First-principles data

PBEsol+D3 run on In3Ga2SbAs4 (Cm, No. 8) finished: cell volume V = 541.2 Å³, number of formula units Z = 2, volume per atom = 27.06 Å³
r²SCAN run on Y3Ag2Al7 (R-3m, No. 166) finished: unit cell volume (hexagonal axes) = 696.6 Å³, number of atoms in the cell = 36
r2SCAN+rVV10 run on Hg2GaTaO6 (R-3) finished: unit cell volume (hexagonal axes, Z = 3) = 347.4 Å³
HSE run on SrLaAuS3 (Cmcm, No. 63) finished: volume of the unit cell = 592.5 Å³, number of formula units Z = 4
r²SCAN run on PdCuZnIn (F-43m, No. 216) finished: volume of the conventional unit cell (16 atoms) = 243.4 Å³
AM05 run on Mg3TeS2 (Cmc2_1, No. 36) finished: volume of the conventional unit cell (Z = 4) = 635.5 Å³
r²SCAN run on scheelite-type ScVO4 (I41/a) finished: volume of the unit cell = 249.8 Å³, number of atoms in the cell = 24
r²SCAN run on Ag2PbGeS4 (Ama2, No. 40) finished: unit cell volume (32 atoms) = 729.3 Å³
GGA-PBEsol run on NaCaCl3 (R3c, No. 161) finished: cell volume (hexagonal axes, 30 atoms) = 776.4 Å³
PET-OMAD-S (machine-learned potential) run on CdCN2 (R-3m, No. 166) finished: cell volume (hexagonal axes, Z = 3) = 156.6 Å³
GGA-PBEsol run on TiWSi2C4 (P3m1) finished: unit cell volume (8 atoms) = 91.99 Å³
r2SCAN+rVV10 run on Pt2ZrSe6 (P-31m, No. 162) finished: unit-cell volume (9 atoms) = 217.0 Å³
vdW-DF3-opt1 run on KMg3ZnPAs2 (Pmm2) finished: cell volume V = 183.6 Å³, number of atoms in the cell = 8
PBE+D3 run on Na3As (Fm-3m, No. 225) finished: volume of the conventional unit cell = 349.0 Å³, number of atoms in the cell = 16, volume per atom = 21.81 Å³
r2SCAN+rVV10 run on CaPb4Se5 (R-3m, No. 166) finished: conventional cell volume (hexagonal axes) = 853.2 Å³, number of formula units Z = 3
r²SCAN run on Pd2InBi (P4/mmm, No. 123) finished: volume of the conventional unit cell = 78.08 Å³, number of formula units Z = 1
HSE run on Cu2In3 (P-3m1, No. 164) finished: unit cell volume (5 atoms) = 98.43 Å³
r2SCAN+rVV10 run on HgNp2I6 (P-31m, No. 162) finished: unit-cell volume = 426.9 Å³, number of formula units Z = 1, volume per atom = 47.43 Å³
r²SCAN run on La2Sc3 (R-3m, No. 166) finished: cell volume (hexagonal axes, 15 atoms) = 436.1 Å³, volume per atom = 29.07 Å³
HSE run on TiAg2Al (Fm-3m, No. 225) finished: unit cell volume (Z = 4) = 263.8 Å³
MACE-MPA-0+D3(BJ) (machine-learned potential) run on CdZnTe2 (Cm, No. 8) finished: cell volume V = 507.1 Å³, number of formula units Z = 4
HSE run on Ba2ThHfO6 (C2/m, No. 12) finished: volume of the unit cell (Z = 2) = 326.6 Å³
GGA-PBEsol run on RhCuAl4 (I422) finished: unit cell volume = 178.3 Å³, number of formula units Z = 2
r2SCAN+rVV10 run on rhombohedral Bi (R-3m) finished: volume of the unit cell (hexagonal axes) = 212.7 Å³, number of atoms in the cell = 6, volume per atom = 35.45 Å³